Simulation summary

DFT (r2SCAN) predicts that EuMg(CO3)2 (space group R-3) has an average Bader charge of Eu of 1.69 e, an average Bader charge of Mg of 1.79 e, an average Bader charge of C of 2.37 e and an average Bader charge of O of -1.37 e.